Calculated properties

Within PET-MAD-S 1.6 (machine-learned potential), Ca4PdO6 (space group R-3c, No. 167) is found to have a unit cell volume (hexagonal axes) of 834.4 Å³ and a number of formula units Z of 6.